DFT results

## CrP4 (space group C2/c)
DFT (r2SCAN) results
cell volume V (Z = 4): 311.8 Å³

## RbTlHg2Se4 (space group I222)
r²SCAN+rVV10 results
cell volume V (16 atoms): 504.8 Å³

## Sc6As2PS3 (space group C2/m)
DFT (PBEsol) results
volume of the conventional unit cell (24 atoms): 436.1 Å³

## RbSrBr3 (space group Cmcm)
optB86b-vdW results
cell volume V (Z = 4): 723.4 Å³